La2NiRhO6 [No. 12] | r²SCAN+U | electrons per atom (filled shells, Rh 4d) 6.9 | band centre from the Fermi level (filled shells, Rh 4d) -3.43 eV | electrons per atom (filled shells, O 2p) 4.9 | band centre from the Fermi level (filled shells, O 2p) -3.30 eV
LaYZnIn [No. 216] | r²SCAN | electrons per atom (filled shells, Zn 3d) 10 | band centre from the Fermi level (filled shells, Zn 3d) -7.16 eV | electrons per atom (filled shells, In 5s) 1.2 | band centre from the Fermi level (filled shells, In 5s) -5.50 eV | electrons per atom (filled shells, In 5p) 2.5 | band centre from the Fermi level (filled shells, In 5p) -1.52 eV
Na2Ta2(P2O7)3 [No. 176] | r²SCAN | electrons per atom (filled shells, Ta 5d) 2.3 | band centre from the valence band top (filled shells, Ta 5d) -4.91 eV | electrons per atom (filled shells, P 3p) 1.1 | band centre from the valence band top (filled shells, P 3p) -5.28 eV | electrons per atom (filled shells, O 2p) 5.0 | band centre from the valence band top (filled shells, O 2p) -2.90 eV
La2MgZn4Si3 [No. 115] | r²SCAN | electrons per atom (filled shells, Si 3p) 3.6 | band centre from the Fermi level (filled shells, Si 3p) -3.39 eV
Sr3Ga4Sn4 [No. 71] | r²SCAN | electrons per atom (filled shells, Ga 4s) 1.2 | band centre from the Fermi level (filled shells, Ga 4s) -7.20 eV | electrons per atom (filled shells, Ga 4p) 2.5 | band centre from the Fermi level (filled shells, Ga 4p) -3.45 eV | electrons per atom (filled shells, Sn 5s) 1.4 | band centre from the Fermi level (filled shells, Sn 5s) -7.70 eV
BaAg2F6 [No. 15] | r²SCAN | electrons per atom (filled shells, Ag 4d) 9.3 | band centre from the valence band top (filled shells, Ag 4d) -2.39 eV | electrons per atom (filled shells, Ba 5p) 5.9 | band centre from the valence band top (filled shells, Ba 5p) -9.91 eV | electrons per atom (filled shells, F 2p) 5.7 | band centre from the valence band top (filled shells, F 2p) -2.80 eV
Pd6CuAg2 [No. 12] | r²SCAN | electrons per atom (filled shells, Pd 4d) 9.4 | band centre from the Fermi level (filled shells, Pd 4d) -2.31 eV | electrons per atom (filled shells, Cu 3d) 9.8 | band centre from the Fermi level (filled shells, Cu 3d) -1.83 eV | electrons per atom (filled shells, Ag 4d) 9.8 | band centre from the Fermi level (filled shells, Ag 4d) -4.24 eV
C34H28Cl4Cu2N2O8 [P-1] | r²SCAN+rVV10 | electrons per atom (filled shells, C 2p) 2.7 | band centre from the valence band top (filled shells, C 2p) -5.33 eV | electrons per atom (filled shells, O 2p) 4.7 | band centre from the valence band top (filled shells, O 2p) -4.32 eV | electrons per atom (filled shells, Cl 3p) 5.0 | band centre from the valence band top (filled shells, Cl 3p) -3.73 eV
Ca5Ag2In [No. 140] | r²SCAN | electrons per atom (filled shells, Ag 4d) 9.9 | band centre from the Fermi level (filled shells, Ag 4d) -5.16 eV | electrons per atom (filled shells, In 5s) 1.7 | band centre from the Fermi level (filled shells, In 5s) -5.28 eV | electrons per atom (filled shells, In 5p) 3.7 | band centre from the Fermi level (filled shells, In 5p) -1.19 eV
Cu2Au8Zn3 [No. 65] | r²SCAN | electrons per atom (filled shells, Cu 3d) 9.8 | band centre from the Fermi level (filled shells, Cu 3d) -2.54 eV | electrons per atom (filled shells, Au 5d) 9.8 | band centre from the Fermi level (filled shells, Au 5d) -4.63 eV | electrons per atom (filled shells, Zn 3d) 10 | band centre from the Fermi level (filled shells, Zn 3d) -7.79 eV
Ac2GeBr2 [No. 166] | r²SCAN+rVV10 | electrons per atom (filled shells, Ac 6d) 1.8 | electrons per atom (filled shells, Ac 5f) 0.3 | band centre from the valence band top (filled shells, Ac 5f) -2.29 eV | electrons per atom (filled shells, Ge 4s) 1.3 | band centre from the valence band top (filled shells, Ge 4s) -6.83 eV | electrons per atom (filled shells, Ge 4p) 3.2
NaAgCuBr5 [No. 15] | r²SCAN+U+rVV10 | electrons per atom (filled shells, Ag 4d) 9.6 | band centre from the valence band top (filled shells, Ag 4d) -3.51 eV | electrons per atom (filled shells, Cu 3d) 9.5 | band centre from the valence band top (filled shells, Cu 3d) -3.30 eV | electrons per atom (filled shells, Br 4p) 5.5 | band centre from the valence band top (filled shells, Br 4p) -2.04 eV
Mg3Ir3Cu2B [P-62m] | r²SCAN | electrons per atom (filled shells, Ir 5d) 8.3 | band centre from the Fermi level (filled shells, Ir 5d) -2.59 eV | electrons per atom (filled shells, Cu 3d) 9.8 | band centre from the Fermi level (filled shells, Cu 3d) -2.92 eV | electrons per atom (filled shells, B 2p) 2.6 | band centre from the Fermi level (filled shells, B 2p) -4.81 eV
KInAs [No. 12] | r²SCAN+rVV10 | electrons per atom (filled shells, K 3p) 6.0 | band centre from the valence band top (filled shells, K 3p) -14.90 eV | electrons per atom (filled shells, In 5s) 1.1 | band centre from the valence band top (filled shells, In 5s) -5.64 eV | electrons per atom (filled shells, In 5p) 1.9 | electrons per atom (filled shells, As 4s) 1.6
Y5Se5S2 [No. 12] | r²SCAN+rVV10 | electrons per atom (filled shells, Y 4d) 1.8 | electrons per atom (filled shells, Se 4p) 4.7 | band centre from the Fermi level (filled shells, Se 4p) -4.33 eV | electrons per atom (filled shells, S 3p) 4.8 | band centre from the Fermi level (filled shells, S 3p) -4.41 eV
MgCuAu4Zn2 [No. 166] | r²SCAN | electrons per atom (filled shells, Cu 3d) 9.8 | band centre from the Fermi level (filled shells, Cu 3d) -2.61 eV | electrons per atom (filled shells, Au 5d) 9.8 | band centre from the Fermi level (filled shells, Au 5d) -5.06 eV | electrons per atom (filled shells, Zn 3d) 10 | band centre from the Fermi level (filled shells, Zn 3d) -7.82 eV
Ho5Pt3 [P63/mcm] | r²SCAN | electrons per atom (filled shells, Ho 5d) 2.1 | band centre from the Fermi level (filled shells, Ho 5d) -2.45 eV | electrons per atom (filled shells, Pt 5d) 9.0 | band centre from the Fermi level (filled shells, Pt 5d) -3.81 eV
B-Ho2O3 | r²SCAN | electrons per atom (filled shells, Ho 5d) 1.2 | band centre from the valence band top (filled shells, Ho 5d) -2.21 eV | electrons per atom (filled shells, O 2p) 4.9 | band centre from the valence band top (filled shells, O 2p) -1.57 eV
Fe(BC4N4)2·2H2O [No. 122] | r²SCAN+rVV10 | electrons per atom (filled shells, O 2p) 5.1 | band centre from the valence band top (filled shells, O 2p) -6.24 eV | electrons per atom (filled shells, N 2p) 3.5 | band centre from the valence band top (filled shells, N 2p) -5.36 eV | electrons per atom (filled shells, H 1s) 0.4 | band centre from the valence band top (filled shells, H 1s) -9.50 eV
AcScUO6 [P-31c] | r²SCAN | electrons per atom (filled shells, Sc 3d) 1.2 | band centre from the valence band top (filled shells, Sc 3d) -2.29 eV | electrons per atom (filled shells, Ac 6d) 0.9 | band centre from the valence band top (filled shells, Ac 6d) -2.43 eV | electrons per atom (filled shells, Ac 5f) 0.4 | band centre from the valence band top (filled shells, Ac 5f) -1.76 eV
C26H32B2N2P2 [No. 2] | r²SCAN+rVV10 | electrons per atom (filled shells, C 2p) 2.9 | band centre from the valence band top (filled shells, C 2p) -4.21 eV | electrons per atom (filled shells, H 1s) 0.7 | band centre from the valence band top (filled shells, H 1s) -4.50 eV | electrons per atom (filled shells, B 2p) 2.8 | band centre from the valence band top (filled shells, B 2p) -1.34 eV
LaO(OH) [No. 11] | r²SCAN | electrons per atom (filled shells, H 1s) 0.3 | band centre from the valence band top (filled shells, H 1s) -5.37 eV
ZrNi15Ge4 [No. 123] | r²SCAN | electrons per atom (filled shells, Ge 4p) 3.0 | band centre from the Fermi level (filled shells, Ge 4p) -4.95 eV
C32H28N6NiO4 [P-1] | r²SCAN+rVV10 | electrons per atom (filled shells, C 2p) 2.8 | band centre from the valence band top (filled shells, C 2p) -5.47 eV | electrons per atom (filled shells, O 2p) 4.5 | band centre from the valence band top (filled shells, O 2p) -4.83 eV
K2CaPu3O12 [No. 2] | r²SCAN+U | electrons per atom (filled shells, K 3p) 6.0 | band centre from the valence band top (filled shells, K 3p) -11.66 eV | electrons per atom (filled shells, Pu 6d) 1.6 | band centre from the valence band top (filled shells, Pu 6d) -3.46 eV | electrons per atom (filled shells, Pu 5f) 4.8 | band centre from the valence band top (filled shells, Pu 5f) -1.89 eV
C26H22N6S8 [No. 2] | r²SCAN+rVV10 | electrons per atom (filled shells, C 2p) 2.6 | band centre from the Fermi level (filled shells, C 2p) -6.26 eV | electrons per atom (filled shells, H 1s) 0.6 | band centre from the Fermi level (filled shells, H 1s) -6.07 eV | electrons per atom (filled shells, N 2p) 3.2 | band centre from the Fermi level (filled shells, N 2p) -5.07 eV
Ca8Mg2Zn [C2/m] | r²SCAN | electrons per atom (filled shells, Zn 3d) 10 | band centre from the Fermi level (filled shells, Zn 3d) -7.07 eV
LaPt4In6 [I-42m] | r²SCAN | electrons per atom (filled shells, In 5s) 1.2 | band centre from the Fermi level (filled shells, In 5s) -5.81 eV | electrons per atom (filled shells, In 5p) 2.0 | band centre from the Fermi level (filled shells, In 5p) -3.27 eV
FeTi4S8 [No. 12] | r²SCAN | electrons per atom (filled shells, Fe 3d) 6.4 | band centre from the Fermi level (filled shells, Fe 3d) -3.27 eV | electrons per atom (filled shells, Ti 3d) 2.7 | band centre from the Fermi level (filled shells, Ti 3d) -3.52 eV | electrons per atom (filled shells, S 3p) 4.6 | band centre from the Fermi level (filled shells, S 3p) -3.85 eV
ScMg2Pd [F-43m] | r²SCAN | electrons per atom (filled shells, Sc 3d) 2.1 | band centre from the Fermi level (filled shells, Sc 3d) -1.49 eV | electrons per atom (filled shells, Pd 4d) 9.4 | band centre from the Fermi level (filled shells, Pd 4d) -3.19 eV
DyNiSn [P-62m] | r²SCAN | electrons per atom (filled shells, Sn 5p) 3.0 | band centre from the Fermi level (filled shells, Sn 5p) -2.95 eV
AgNiFeF6 [No. 163] | r²SCAN+U | electrons per atom (filled shells, F 2p) 5.7 | band centre from the valence band top (filled shells, F 2p) -4.44 eV